{"formula": "SmGdCrNiSi4", "sg": "Pmmn", "case": "(103) surface", "xc": "DFT-r2SCAN", "E_surf [J/m2]": 1.45}